Calculated properties

| compound | symmetry | theory | result |
|---|---|---|---|
| Si₅CGe₄ | No. 44 | r²SCAN+rVV10 | volume of the conventional unit cell (20 atoms) 370.4 Å³ |
| In3GaP4 | R3m | MACE-MPA-0 (machine-learned potential) | volume of the conventional unit cell (hexagonal axes) 607.8 Å³; number of formula units Z 3; volume per atom 25.32 Å³ |
| C4H16In2N2Sb2Se7 | C2/c | r²SCAN+rVV10 | volume of the unit cell 2050 Å³; number of atoms in the cell 132 |
| ScFeCo | No. 74 | SevenNet-l3i5 (machine-learned potential) | cell volume V (12 atoms) 164.1 Å³; volume per atom 13.68 Å³ |